First-principles data

| Compound | Space group | Method | Remark | Lowest zone-centre optic mode frequency (negative when imaginary) [cm⁻¹] |
|---|---|---|---|---|
| NiPbF₆ | R3̄, No. 148 | PET-OMat-S (machine-learned potential) | - | 109.8 |
| Sn7Se2Te5 | C2/m | r2SCAN | doubtful: differences from other cells or methods may come from unequal k-meshes, smearings or other settings | -54.66 |